Computed values

Within HSE06, melt-quenched amorphous Sb24Ge21Si13Te42 (remark: a learned potential made the glass) is found to have a calculated E_gap (excl. tail states) of 1.369 eV.

Within HSE06, melt-quenched amorphous Sb22Ge18S60 (remark: a learned potential made the glass) is found to have a calculated E_gap (excl. tail states) of 2.566 eV.

amorphous Si18Se61.5Te20.5 was studied in HSE06 (remark: a learned potential made the glass), where its calculated E_gap (excl. tail states) equals 2.077 eV.